First-principles data

When dyscrasite (Ag3Sb) (Pmm2) is calculated with DFT (PBEsol), the unit cell volume is 75.40 Å³ and the number of formula units Z is 1.